DFT results

Task: estimate the CHGNet 0.3.0 (machine-learned potential) result for SMoO6 in P4212.
Answer: volume of the conventional unit cell (Z = 2) 239.1 Å³

Task: estimate the r²SCAN+D4 result for silicon monoarsenide in R3m.
Answer: volume of the conventional unit cell (hexagonal axes) 274.9 Å³, number of atoms in the cell 12 and volume per atom 22.91 Å³

Q: What does DFT (PBEsol) give for Cd2HgZnSe4 in Cm?
A: The volume of the conventional unit cell is 427.7 Å³ and the number of atoms in the cell is 16.

Task: estimate the r²SCAN+rVV10 result for θ-TaN in P-6m2.
Answer: volume of the conventional unit cell (2 atoms) 21.55 Å³

Task: estimate the r²SCAN+rVV10 result for C6H4O2NI in P21.
Answer: volume of the conventional unit cell (Z = 2) 345.0 Å³

Task: estimate the r2SCAN meta-GGA result for K3CmSb2O6 in P-3m1.
Answer: volume of the conventional unit cell 232.9 Å³, number of atoms in the cell 12 and volume per atom 19.41 Å³

Task: estimate the r²SCAN+U result for Mg2FeIrO6 in R3.
Answer: volume of the conventional unit cell (hexagonal axes) 309.3 Å³ and number of formula units Z 3

Q: What does r²SCAN+U give for SmMoO3 in Pnma?
A: The volume of the conventional unit cell is 256.4 Å³ and the number of atoms in the cell is 20.

Task: estimate the MACE-MPA-0 (machine-learned potential) result for AgPtAu6 in I4/mmm.
Answer: volume of the conventional unit cell 282.9 Å³ and number of atoms in the cell 16

Task: estimate the DFT (PBEsol) result for RbScTe2 in R3m.
Answer: volume of the conventional unit cell (hexagonal axes, 12 atoms) 394.9 Å³

Q: What does revPBE+D3 give for NaLuS2 in R-3m?
A: The volume of the conventional unit cell (hexagonal axes, Z = 3) is 248.6 Å³.

Task: estimate the r²SCAN+rVV10 result for BiAsO3 in P21/c.
Answer: volume of the conventional unit cell (Z = 4) 298.6 Å³